Calculations on HfTiBS (space group P63mc) with MACE-MPA-0 (machine-learned potential) yield a wavenumber of the lowest-lying optical phonon at the Brillouin zone centre (negative if imaginary) of 66.32 cm-1.
With DFT (r2SCAN), we obtain for the Ti-Ni-Ga compound TiNi$_{12}$Ga$_{3}$ (space group #123) a resistivity × MFP, worst axis of 28.1 ×10⁻¹⁶ Ω m² and a transport spin polarization of 5 %.
With r2SCAN+rVV10, we obtain for KTlAg2Br6 (space group R3) a first-neighbor distance r(Tl–Br) of 2.78 Å, a first-neighbor distance r(Ag–Br) of 2.81 Å and a first-neighbor distance r(K–Br) of 3.14 Å.
With DFT (r2SCAN), we obtain for the (11-20) surface plane of Co-Pt-Ni compound CoPt$_{2}$Ni$_{3}$ (space group #156) (5.3-Å-thick slab) a density of states within about 0.2 eV of the Fermi energy of 0.810 states/eV per atom, a spin polarization around the Fermi energy of -55.10 % and a largest atomic spin magnetic moment of 2.140 μB.
Calculations on the Pd-Cu-In compound Pd$_{2}$CuIn (space group #59) with DFT (r2SCAN) yield a colour parameter L* of 80, a CIELAB a* (+ red, − green) of 0.00, a CIE 1976 b* coordinate of 7 and a chroma in the CIE L*a*b* colour space of 7.
Calculations on calcium yttrium selenide (CaY$_{5}$Se$_{6}$) (space group #12) with DFT (r2SCAN) yield a colour parameter L* of 74, a CIELAB a* (+ red, − green) of 13, a CIE 1976 b* coordinate of 64 and a chroma in the CIE L*a*b* colour space of 65.
With DFT (PBEsol), we obtain for Ag$_{3}$CuSi$_{2}$Se$_{6}$ (space group #1) (at p = 6 GPa) a crystallographic density D$_{x}$ of 6.276 g/cm3, a mean nearest-neighbour (NN) spacing of 2.328 Å, a d$_{min}$(Si–first shell) of 2.212 Å, a distance from silicon to the furthest atom in its first coordination sphere of 2.381 Å and a relative volume change of -12.22 %.
With rev-vdW-DF2, we obtain for Sc$_{4}$SeS$_{2}$ (space group #166) a formation energy of -1.7 eV atom⁻¹.
With DFT (PBEsol), we obtain for Al$_{2}$Ga$_{3}$BN$_{6}$ (space group #156) a total (electronic + ionic) dielectric constant of 13.
With DFT (PBEsol), we obtain for barium molybdenum zinc nitride (Ba$_{2}$MoZnN) (space group #123) (remark: without LO-TO splitting) an ω$_{max}$(Γ) of 489 cm-1.
Calculations on BaCrP$_{2}$O$_{8}$ (space group #147) with r2SCAN + spin-orbit coupling yield an orbital moment per Cr atom (M ∥ c) of -0.024 μB.
Calculations on lanthanum nickel phosphide (La$_{2}$Ni$_{4}$P$_{3}$) (space group #119) with DFT (r2SCAN) yield a formation energy of -1.0 eV atom⁻¹.
With rev-vdW-DF2, we obtain for hafnium zinc nitride (Hf$_{2}$ZnN) (space group #194) an atomic volume of 16 Å³/atom.
Calculations on silicon monotelluride (SiTe) (space group #164) with r2SCAN+rVV10 yield an interband imaginary permittivity ε″ at 0.5 eV of 16, an interband imaginary permittivity ε″ at 0.75 eV of 24, an interband imaginary permittivity ε″ at 1 eV of 23, an interband imaginary permittivity ε″ at 1.25 eV of 14, an interband imaginary permittivity ε″ at 1.5 eV of 12 and an interband imaginary permittivity ε″ at 2 eV of 39.
In the lab, LaYO3 (Pnma) shows a static permittivity of 29 (film, La2O3 and Y2O3 combined 1:1). Calculations on orthorhombic perovskite lanthanum yttriate with DFT (PBEsol) yield a total (electronic + ionic) dielectric constant of 42.
Calculations on holes in Al2CS (space group I-42d) with HSE06 + spin-orbit coupling yield a thermopower at room temperature for a doping level of 1e+18 cm⁻³ of 617 uV/K, a thermopower at room temperature for a doping level of 1e+19 cm⁻³ of 420 uV/K, a thermopower at room temperature for a doping level of 1e+20 cm⁻³ of 230 uV/K and a thermopower at room temperature for a doping level of 1e+21 cm⁻³ of 95 uV/K.